Crystal & Symmetry & Functional & Remark & M$_{tot}$ per f.u. [μB] \\
\hline
In$_{2}$GeS$_{5}$ & Imm2 & r²SCAN+rVV10 & - & 0.00 \\
BaW$_{2}$O$_{6}$ & Cmcm & HSE06 & - & 0.98 \\
Sr$_{7}$CaBi$_{16}$O$_{48}$ & P-31m & HSE06 & - & 0.00 \\
Cu2Mg3(AsO4)4 & P1 & r²SCAN+U & - & 0.00 \\
Cr$_{5}$C$_{2}$Se & Cmmm & r2SCAN & - & 0.00 \\
Ga$_{2}$Se$_{2}$S & Cc & r²SCAN+rVV10 & - & 0.00 \\
CsIr$_{2}$P$_{2}$ & I4/mmm & r2SCAN & - & 0.00 \\
Y$_{3}$MnB$_{7}$ & Cmcm & r2SCAN & - & 0.00 \\
Ga$_{2}$S$_{3}$ & P6$_{3}$cm & r2SCAN & - & 0.00 \\
HfRh$_{3}$B & Pm-3m & r²SCAN+rVV10 & - & 0.00 \\
chalcopyrite-type ZnSnP$_{2}$ & - & r2SCAN & - & 0.00 \\
TiFeH$_{3}$ & Cmcm & r2SCAN & - & 0.00 \\
CsRaF$_{3}$ & R3c & r²SCAN+rVV10 & - & 0.00 \\
Hg3Po2Cl2 & I213 & r²SCAN+rVV10 & - & 0.00 \\
Sc$_{2}$Ir & Fd-3m & r2SCAN & - & 0.00 \\
Ti3NbMoGe3 & P4mm & PBEsol & another spin order may be lower & 0.72 \\
Re6OsCN2 & P-6m2 & r2SCAN & - & 0.00 \\
Co$_{4}$NiCu$_{3}$ & R-3m & r2SCAN & another spin order may be lower & 7.74 \\
GaSi$_{3}$C$_{3}$N & Cm & r2SCAN & - & 0.00 \\
KNpGeO5 & C2/c & r2SCAN & - & 0.00 \\
Pb2CdTeO6 & P21/c & HSE06 & - & 0.00 \\
Cu4Te3Se & Pmm2 & r2SCAN & - & 0.00 \\
TiNiCo5 & P4/mmm & optB86b-vdW+SOC & another spin order may be lower & 7.34 \\
LuTi$_{8}$O$_{6}$ & P2/m & r2SCAN & - & 0.00 \\